DFT results

## hexagonal Gd2O3 (P-3m1)
MS2 results
remark: other calculations of this phase find no net moment
magnetic moment: 14.0 μB per formula unit

## Na8Zn2Tl3In3 (R3m)
r2SCAN meta-GGA results
magnetic moment: 0.00 μB per formula unit

## CrAl (Pm-3m)
DFT (PBEsol) results
remark: not the ground state
magnetic moment: 2.63 μB per formula unit

## TaCrPt6 (P-6m2)
HISS results
remark: another spin order may be lower
magnetic moment: 3.74 μB per formula unit

## VRhCo4 (F-43m)
OFR2 results
remark: doubtful; another spin order may be lower
magnetic moment: 5.63 μB per formula unit

## VF3 (P6/mmm)
r2SCAN meta-GGA results
magnetic moment: 2.0 μB per formula unit

## LaAu3C3 (Cm)
r2SCAN meta-GGA results
magnetic moment: 0.00 μB per formula unit

## Co5Fe2 (C2/m)
DFT (PBEsol) results
magnetic moment: 12.89 μB per formula unit

## Ti3Co3Si2Ge (P-6)
DFT (PBEsol) results
magnetic moment: 0.00 μB per formula unit

## W2Cr4GeSi (P4/mmm)
HSE06 hybrid DFT results
remark: another spin order may be lower
magnetic moment: 4.34 μB per formula unit

## CuTa2O6 (P-421m)
r2SCAN meta-GGA results
remark: another spin order may be lower
magnetic moment: 1.00 μB per formula unit

## CsLuAu2Sb2 (P6_3/mmc)
DFT (PBEsol) results
magnetic moment: 0.00 μB per formula unit

## Na2PbTiO4 (P4/nmm)
r2SCAN meta-GGA results
magnetic moment: 0.00 μB per formula unit

## MnFeInGa (Pmmm)
HSE06 hybrid DFT results
remark: another spin order may be lower
magnetic moment: 6.64 μB per formula unit

## PbMg8Hg7O16 (C2/m)
B3LYP results
magnetic moment: 0.00 μB per formula unit

## LiTa3Ru4 (I4/mmm)
r2SCAN meta-GGA results
magnetic moment: 0.00 μB per formula unit